Simulation summary

At the DFT (r2SCAN) level, orthorhombic Zr2ScN2 in Immm shows an energy above hull (E_hull) of 107 meV atom⁻¹, a crystal binding energy relative to isolated atoms of 6.60 eV per atom, a Fermi-level density of states of 0.57 per eV per atom, a bare Sommerfeld coefficient of 6.75 mJ/(mol K²) and a mass density of 5.84 g/cm^3.
At the PBEsol+DMFT level, TiIrO3 in R-3m shows a γel of 45.405 mJ/(mol K²).
According to PBEsol+DMFT, trigonal MoTa5 in P-3m1 has a γel of 15.636 mJ/(mol K²).
According to PBEsol+DMFT, trigonal Nb2C in P-3m1 has a γel of 2.895 mJ/(mol K²). Experimentally, NbC0.5 (alloy, orthorhombic) has a Sommerfeld coefficient of 0.839 mJ/(mol K²).
According to PBEsol+DMFT, cubic In4V in Im-3m has a γel of 26.810 mJ/(mol K²).
According to r²SCAN+rVV10, tetragonal EuLiBr4 in I41/a has an energy above hull (E_hull) of 32 meV atom⁻¹, a crystal binding energy relative to isolated atoms of 3.45 eV per atom, a Fermi-level density of states of 0.61 per eV per atom, a bare Sommerfeld coefficient of 8.64 mJ/(mol K²) and a mass density of 4.77 g/cm^3.
At the r²SCAN+rVV10 level, Cs2MnTiSe4 in Fddd shows a lattice vibrational entropy at 50 K of 80.8 J/(mol K), a lattice vibrational entropy at 100 K of 168.0 J/(mol K), a lattice vibrational entropy at 200 K of 282.4 J/(mol K), a lattice vibrational entropy at 298 K of 356.0 J/(mol K), a lattice vibrational entropy at 600 K of 492.0 J/(mol K) and a lattice vibrational entropy at 1000 K of 592.8 J/(mol K).
At the PBEsol+DMFT level, orthorhombic Pt3NiTe4 in Fmmm shows a γel of 3.928 mJ/(mol K²).
At the r²SCAN, harmonic level, orthorhombic Ca3AsN in Pnma shows a r2SCAN ratio of the top to the bottom of the first phonon gap (1 if gapless) of 1, an E_ZPE (r2SCAN) of 39.7 meV atom⁻¹ and a lattice vibrational entropy (r2SCAN, T = 298 K) of 149.0 J/(mol K).
At the r²SCAN+U level, trigonal V2MnBaLi2O8 in P-3 shows a lattice vibrational entropy at 50 K of 18 J/(mol K), a lattice vibrational entropy at 100 K of 69 J/(mol K), a lattice vibrational entropy at 200 K of 181 J/(mol K), a lattice vibrational entropy at 298 K of 274 J/(mol K), a lattice vibrational entropy at 600 K of 480 J/(mol K) and a lattice vibrational entropy at 1000 K of 648 J/(mol K).
At the a learned potential, harmonic, on a structure that the potential relaxed and DFT didn't level, orthorhombic Cu7PbCa8F32 in Cmmm (element: Pb) shows an upper-to-lower edge frequency ratio of the lowest phonon band gap (machine-learning potential, 1 if no gap) of 1, a zero-point energy from a machine-learned potential of 49.1 meV atom⁻¹, a vibrational entropy at 298 K by a learned potential of 1186 J/(mol K), a lead phonon band centre from a machine-learned interatomic potential of 87 cm^-1 and an rms displacement of Pb along one axis at 298 K from a machine-learned potential of 0.108 Å.
At the PBEsol+DMFT level, orthorhombic RuNb3CN2 in Imm2 shows a γel of 9.296 mJ/(mol K²).
According to DFT (r2SCAN), ThCr2Si2-type Ir2LaSi2 has a Cv(50 K) of 31.0 J/(mol K), a Cv(100 K) of 67.0 J/(mol K), a Cv(200 K) of 100.5 J/(mol K), a Cv(298 K) of 112.5 J/(mol K), a Cv(600 K) of 121.5 J/(mol K) and a Cv(1000 K) of 123.5 J/(mol K).
According to PBEsol+DMFT, tetragonal Mo3Si4 in I4/mmm has a γel of 4.207 mJ/(mol K²).
At the DFT (r2SCAN) level, Ti6PdAl3 in P21/m shows an energy above hull (E_hull) of 44 meV atom⁻¹, a crystal binding energy relative to isolated atoms of 4.68 eV per atom, a Fermi-level density of states of 0.62 per eV per atom, a bare Sommerfeld coefficient of 14.6 mJ/(mol K²) and a mass density of 4.85 g/cm^3.
At the DFT (r2SCAN) level, orthorhombic Zr4Hf in Imma shows an energy above hull (E_hull) of 56 meV atom⁻¹, a crystal binding energy relative to isolated atoms of 5.79 eV per atom, a Fermi-level density of states of 1.05 per eV per atom, a bare Sommerfeld coefficient of 12.30 mJ/(mol K²), a mass density of 7.84 g/cm^3 and an E_form (SOC) of 0.036 eV per atom.
According to DFT (r2SCAN), Ba8Ag2AuN in P2/m has an energy above hull (E_hull) of 66 meV atom⁻¹, a crystal binding energy relative to isolated atoms of 2.84 eV per atom, a Fermi-level density of states of 0.75 per eV per atom, a bare Sommerfeld coefficient of 21.4 mJ/(mol K²), a mass density of 4.68 g/cm^3 and an E_form (SOC) of -0.319 eV per atom.
At the DFT (r2SCAN) level, orthorhombic AgNi2Sr6 in Immm shows an energy above hull (E_hull) of 88 meV atom⁻¹, a crystal binding energy relative to isolated atoms of 2.54 eV per atom, a Fermi-level density of states of 0.50 per eV per atom, a bare Sommerfeld coefficient of 10.71 mJ/(mol K²) and a mass density of 3.95 g/cm^3.
According to PBEsol+DMFT, trigonal TiHfSe2Te2 in P3m1 has a γel of 4.194 mJ/(mol K²).
At the DFT (r2SCAN) level, FeNi5Pd2 in I4/mmm shows an energy above hull (E_hull) of 44 meV atom⁻¹, a crystal binding energy relative to isolated atoms of 4.56 eV per atom, a Fermi-level density of states of 0.61 per eV per atom, a bare Sommerfeld coefficient of 11.44 mJ/(mol K²) and a mass density of 9.83 g/cm^3.
According to DFT (r2SCAN), tetragonal Bi3Sc4Ca2O2 in I4/mmm has an energy above hull (E_hull) of 59 meV atom⁻¹, a crystal binding energy relative to isolated atoms of 4.70 eV per atom, a Fermi-level density of states of 0.33 per eV per atom, a bare Sommerfeld coefficient of 8.6 mJ/(mol K²), a mass density of 6.24 g/cm^3 and an E_form (SOC) of -1.693 eV per atom.
At the r²SCAN, quasi-harmonic to first order, at constant pressure, with the electrons' part, if any level, tetragonal Ni4YGe2 in P42/mnm shows a heat capacity at constant pressure at 300 K (r2SCAN) of 170.8 J/(mol K).
At the DFT (r2SCAN) level, V5Al in Cmmm shows an energy above hull (E_hull) of 32 meV atom⁻¹, a crystal binding energy relative to isolated atoms of 4.65 eV per atom, a Fermi-level density of states of 0.79 per eV per atom, a bare Sommerfeld coefficient of 11.16 mJ/(mol K²) and a mass density of 5.59 g/cm^3.
According to r²SCAN+U, triclinic Co3Ni2O8 in P-1 has a Cv(50 K) of 14 J/(mol K), a Cv(100 K) of 61 J/(mol K), a Cv(200 K) of 161 J/(mol K), a Cv(298 K) of 225 J/(mol K), a Cv(600 K) of 294 J/(mol K) and a Cv(1000 K) of 312 J/(mol K).